First-principles data

- CaLaNi2As2 in P-3m1: hybrid DFT (HSE06) electronic DOS in a window of about ±0.2 eV centered on the Fermi energy 0.228 states/eV per atom